| Compound | Space group | Functional | Result |
|---|---|---|---|
| tin germanide SnGe | R-3m, no. 166 | DFT (PBEsol) | volume of the conventional unit cell (hexagonal axes) 342.4 Å³; number of formula units Z 6 |
| MoW8 | I4/mmm | DFT (r2SCAN) | volume of the conventional unit cell (18 atoms) 287.0 Å³; volume per atom 15.94 Å³ |